First-principles data

Within r²SCAN, SnAlPd2 (space group P4/mmm) is found to have a palladium 4d occupation number per atom of 9.4, an occupied Pd 4d band center relative to the Fermi level of -3.73 eV, an aluminum 3p occupation number per atom of 2.1, an occupied Al 3p band center relative to the Fermi level of -4.35 eV, a tin 5s occupation number per atom of 1.4 and an occupied Sn 5s band center relative to the Fermi level of -7.49 eV. Pt2Pd7Ba3 (space group R-3m) was studied in r²SCAN, where its barium 5p occupation number per atom equals 6.0, its occupied Ba 5p band center relative to the Fermi level equals -13.21 eV, its palladium 4d occupation number per atom equals 9.4, its occupied Pd 4d band center relative to the Fermi level equals -2.49 eV, its platinum 5d occupation number per atom equals 9.1 and its occupied Pt 5d band center relative to the Fermi level equals -2.47 eV. Th2RhB10 (space group Pbam) was studied in r²SCAN, where its boron 2p occupation number per atom equals 2.4 and its occupied B 2p band center relative to the Fermi level equals -5.44 eV. Within r²SCAN, A15 Zr3Au (space group Pm-3n) is found to have a zirconium 4d occupation number per atom of 3.1, an occupied Zr 4d band center relative to the Fermi level of -1.32 eV, a gold 5d occupation number per atom of 9.4 and an occupied Au 5d band center relative to the Fermi level of -5.07 eV. Within r2SCAN+rVV10, Nb2PS10 (space group P2_12_12) is found to have a niobium 4d occupation number per atom of 4.0, a band center ε_4d − E_VBM of occupied Nb states of -3.17 eV, a phosphorus 3p occupation number per atom of 2.8, a sulfur 3p occupation number per atom of 4.3 and a band center ε_3p − E_VBM of occupied S states of -3.76 eV. Sc6P2S (space group P21/c) was studied in r²SCAN, where its scandium 3d occupation number per atom equals 1.9, its occupied Sc 3d band center relative to the Fermi level equals -1.69 eV, its phosphorus 3p occupation number per atom equals 4.1, its occupied P 3p band center relative to the Fermi level equals -3.53 eV, its sulfur 3p occupation number per atom equals 4.7 and its occupied S 3p band center relative to the Fermi level equals -5.42 eV. Within r²SCAN, Sc2CuIn8 (space group P4/mmm) is found to have a scandium 3d occupation number per atom of 2.0, an occupied Sc 3d band center relative to the Fermi level of -1.85 eV, a copper 3d occupation number per atom of 9.7, an occupied Cu 3d band center relative to the Fermi level of -3.80 eV, an indium 5s occupation number per atom of 1.1 and an occupied In 5s band center relative to the Fermi level of -5.78 eV. AuPd3Ba2Ge4 (space group P-4m2) was studied in r²SCAN, where its barium 5p occupation number per atom equals 6.0, its occupied Ba 5p band center relative to the Fermi level equals -13.22 eV, its palladium 4d occupation number per atom equals 9.3, its occupied Pd 4d band center relative to the Fermi level equals -3.23 eV, its gold 5d occupation number per atom equals 9.6 and its occupied Au 5d band center relative to the Fermi level equals -5.06 eV.